Computed values

PET-MAD-S 1.6 (machine-learned potential) gives CdInS<sub>2</sub>Br in C2/m a unit cell volume of 485.1 Å³ and a number of atoms in the cell of 20.